Computed values

LAK gives Ru2FeSn [Fm-3m] a net moment per formula unit of 4.46 μB.

r2SCAN+rVV10 predicts that Bi₄Ca₁₀O₃ [I4/mmm] has a total magnetic moment per formula unit of 0.00 μB.

TPSS gives Heusler Pd₂MnGe [Fm3̄m] a total magnetic moment per formula unit of 4.10 μB.

GGA-PBE predicts that TaKSe₃ [P6₃mc] has a total magnetic moment per formula unit of 0.00 μB.